DFT results

Task: estimate the r²SCAN result for AlCo$_2$La$_2$ (space group C2/c, No. 15).
Answer: principal component of the electric field gradient at the lanthanum site -12.4 ×10²¹ V/m², EFG asymmetry parameter η at the La site 0.89, La quadrupolar coupling constant C$_Q$ (absolute value) 61.9 MHz, frequency of the uppermost La NQR line 12.1 MHz, principal component of the electric field gradient at the cobalt site 0.79 ×10²¹ V/m² and EFG asymmetry parameter η at the Co site 0.74

Q: What does r²SCAN give for neutral $\mathrm{V_{Ca}}$ in Ga$_2$RuCa (space group Pnma, No. 62) (Ca-rich)?
A: The formation energy of the unrelaxed defect is 2.96 eV and the ΔM$_{tot}$ is 0.0 Bohr magnetons.

Q: What does r²SCAN give for inverse spinel Ga$_2$MgO$_4$ (space group Imma, No. 74)?
A: The average QTAIM charge of Mg is 1.75 e, the average QTAIM charge of Ga is 1.96 e and the average QTAIM charge of O is -1.42 e.

Q: What does r²SCAN give for Mn$_3$Ba$_2$Sb$_2$O$_2$ (space group I4/mmm, No. 139)?
A: The average QTAIM charge of Ba is 1.43 e, the average QTAIM charge of Mn is 0.87 e, the average QTAIM charge of Sb is -1.31 e and the average QTAIM charge of O is -1.43 e.

Q: What does r2SCAN+D3(BJ) give for Bi$_3$SbSe$_2$Te$_4$ (space group Pm, No. 6) (+1% equibiaxial strain in (010))?
A: The E$_{strain}$ is 1.182 meV atom⁻¹ and the mean in-plane stress σ$_∥$ (positive = tensile) is 0.584 GPa.

Q: What does LDA give for PbZrBa$_2$O$_6$ (space group I4/m, No. 87)?
A: The lowest q = 0 optical phonon frequency ν$_{opt}$ (minus sign if imaginary) is 27.02 cm⁻¹, the average electronic part of the relative permittivity is 5.199, the long-wavelength refractive index n$_∞$ averaged over polarisation directions is 2.280 and the optical birefringence (extraordinary minus ordinary) is 0.021.

Task: estimate the r²SCAN result for $\mathrm{W_{Sn}}$ in Sn$_{33.33}$O$_{66.67}$ glass (mean across sites) (remark: the same calculation in HSE06 failed its lab check; a learned potential made the glass; only 2 of 6 sites gave a value).
Answer: trap level E$_t$ − E$_v$ (+2/+1) 1.77 eV

Q: What does r²SCAN give for Cu$_2$Gd$_2$O$_2$TeS (space group P4mm, No. 99)?
A: The average QTAIM charge of Gd is 2.05 e, the average QTAIM charge of Cu is 0.33 e, the average QTAIM charge of O is -1.36 e, the average QTAIM charge of Te is -0.93 e and the average QTAIM charge of S is -1.12 e.